DFT results

r2SCAN + spin-orbit coupling gives electrons in BeZnGe2As4 (space group I-4) (remark: The undoped crystal's own electrons and holes change the coefficient by 10 μV/K or more up to 10¹⁸ per cm³ at 900 K, and the second set's often at heavier doping and lower temperature too. Those values hang on the gap, and on giving electrons and holes the same relaxation time. r2SCAN usually makes a gap too narrow. HSE06 gives these bands a gap of 1.20 eV) a largest ratio of power factor to scattering time at 300 K with a thermopower of at least 100 μV/K in magnitude of 4.6 ×10¹⁰ W/(m K² s) and a largest ratio of power factor to scattering time at 600 K with a thermopower of at least 100 μV/K in magnitude of 51 ×10¹⁰ W/(m K² s).
r2SCAN meta-GGA gives the lanthanum rhodium phosphide La2RhP (space group Amm2, orthorhombic) an optical reflectivity R at 450 nm of 46 %, an optical reflectivity R at 550 nm of 45 %, an optical reflectivity R at 633 nm of 48 % and an optical reflectivity R at 650 nm of 48 %.
r2SCAN meta-GGA gives the (010) surface of Sr2VN3 (space group C2/c) (ending in 2 Sr over 2 N) a Δz of surface Sr (positive away from the slab center) of -0.17 Å.
r2SCAN meta-GGA gives the yttrium nickel germanide Y3NiGe3 (space group C2/m, monoclinic) a density of states at the Fermi level of 0.50 per eV per atom.
r2SCAN meta-GGA predicts that the ytterbium cobalt germanide Yb3Co4Ge13 (space group Pm-3n, cubic) has an average Bader charge of Yb of 1.41 e, an average Bader charge of Co of -0.42 e and an average Bader charge of Ge of -0.20 e.
r2SCAN+rVV10 with HSE06 band edges predicts that a CaSe(100)/Sb2Se3(100) junction has a valence band offset of CaSe with respect to Sb2Se3 of 0.342 eV and a conduction band offset of CaSe with respect to Sb2Se3 of 1.85 eV.
r2SCAN meta-GGA predicts that a (010)-oriented Ca6SeTe5 surface (space group C2/m, monoclinic) (slab thickness = 13.2 Å) has a surface ionization potential of 4.62 eV.
r2SCAN+rVV10 predicts that CdI2-type HfTe2 has a modulus of rigidity of 21.1 GPa, a Young's modulus (Y) of 50.4 GPa, a lateral contraction ratio ν of 0.20, a density of 7.78 g cm⁻³, a modulus of hydrostatic compression of 25.1 GPa and an AU of 1.5.
r2SCAN+rVV10 predicts that Tl4AtCl3 (space group Cmmm, orthorhombic) has a computed bandgap of 1.97 eV.
HSE06 + spin-orbit coupling gives Cu2Ga2Te3Se (space group C2, monoclinic) a Seebeck coefficient at zero doping and T = 600 K of -552 μV K⁻¹ and a Seebeck coefficient at zero doping and T = 900 K of -328 μV K⁻¹.
r2SCAN meta-GGA gives the lanthanum platinum phosphide La2PtP2 (space group P63/mmc, hexagonal) a heat of formation of -1.65 eV atom⁻¹.
r2SCAN+U gives the titanium vanadium oxide TiVO4 (space group Cmmm, orthorhombic) a modulus of rigidity of 126 GPa, a Young's modulus (Y) of 324 GPa, a lateral contraction ratio ν of 0.28, a density of 4.45 g cm⁻³, a modulus of hydrostatic compression of 248 GPa and an AU of 1.3.
HSE06 hybrid DFT gives a pair made of a carbon-on-oxygen substitution and an yttrium-on-hafnium substitution in monoclinic HfO2 a total spin moment for q = +3 of 0 Bohr magnetons, a total spin moment for q = +2 of 1 Bohr magnetons, a total spin moment for q = 0 of 1 Bohr magnetons, a total spin moment for q = -2 of 1 Bohr magnetons and a total spin moment for q = -3 of 0 Bohr magnetons.
TM predicts that intermetallic YZrIn2 (space group Fm-3m, cubic) has a heat of formation of -0.37 eV atom⁻¹.
r2SCAN+U gives the lithium iron tantalum oxide Li4FeTaO6 (space group C2, monoclinic) a b-axis electron effective mass of 16 m₀, an effective electron mass at 10° to the c direction of 26 m₀ and an electron effective mass m* along a direction tilted 10° from the reciprocal axis a* of 33 m₀.
r2SCAN+rVV10 gives C14H24LiP (space group P-1) an electron effective mass m* along a direction tilted 5° from the reciprocal axis a* of 1.1 m₀, a conduction-band effective mass at 12° from [011] of 1.2 m₀ and a conduction-band effective mass at 5° from [01−1] of 2.2 m₀.